Calculated properties

With r2SCAN meta-GGA, we obtain for NaSb (P2$_1$/c, monoclinic) a bulk modulus of 22 GPa.
With r2SCAN meta-GGA, we obtain for GaOPS$_3$ (P1, triclinic) an O-site V$_{zz}$ of 11.4 ×10²¹ V/m², a η$_Q$(O) of 0.27, an absolute value of eQV_zz/h at the oxygen nucleus of 7.03 MHz and a highest-frequency O NQR line of 2.08 MHz.